Computed values

Task: estimate the r²SCAN+rVV10 result for As₁₆Ge₁₁Te₇₃ glass (remark: a learned potential made the glass).
Answer: density 5.49 g/cm^3

Task: estimate the r2SCAN result for pseudobrookite-type Sc₂TiO₅.
Answer: density 3.62 g/cm^3 and cohesive energy 7.02 eV per atom

Task: estimate the r²SCAN+U result for Ag₇Mn₆PoF₄₂ (space group P1̄).
Answer: density 4.65 g/cm^3 and signed distance to the hull of all other phases (positive above) 14 meV/atom

Task: estimate the r²SCAN+rVV10 result for 67.5SiO₂–23.2B₂O₃–9.3La₂O₃ glass (mol%) (remark: a learned potential made the glass).
Answer: density 2.906 g/cm^3, E 54.634 GPa, mean coordination of the cations 4.064, average bond distance 1.762 Å and per-atom formation energy -2.936 eV per atom

Q: What does r²SCAN+rVV10 give for 35.2Ta₂O₅–59.2TiO₂–5.6Nb₂O₅ glass (mol%) (remark: a learned potential made the glass)?
A: The density is 5.96 g/cm^3.

Task: estimate the PBEsol result for LiCa₂NiN₂ (space group P4₂/mnm).
Answer: density 3.25 g/cm^3, signed distance to the hull of all other phases (positive above) 41 meV/atom and DOS at E_F 0.70 per eV per atom

Task: estimate the r²SCAN+rVV10 result for Ge₅₀Sn₁₀Te₂₃S₁₇ glass (remark: a learned potential made the glass).
Answer: density 5.168 g/cm^3, E 42.343 GPa, average coordination number 3.210, average bond distance 2.593 Å and per-atom formation energy -0.027 eV per atom

Task: estimate the r²SCAN+U result for Sr2CuSb2O8 (space group C2/m).
Answer: density 5.46 g/cm^3 and signed distance to the hull of all other phases (positive above) 81 meV/atom

Q: What does r2SCAN give for SnSi₃ (space group Cm)?
A: The density is 3.79 g/cm^3, the signed distance to the hull of all other phases (positive above) is 63 meV/atom, the cohesive energy is 4.25 eV per atom and the DOS at E_F is 0.11 per eV per atom.

Task: estimate the PBEsol result for Y₃BO (space group C2/m).
Answer: density 5.05 g/cm^3, signed distance to the hull of all other phases (positive above) 155 meV/atom and DOS at E_F 0.93 per eV per atom

Task: estimate the LDA result for YFe₂Al₁₀ (space group Cmcm).
Answer: density 4.05 g/cm^3, signed distance to the hull of all other phases (positive above) -5 meV/atom and DOS at E_F 0.31 per eV per atom

Task: estimate the r2SCAN result for UPTe (space group I4/mmm).
Answer: density 8.99 g/cm^3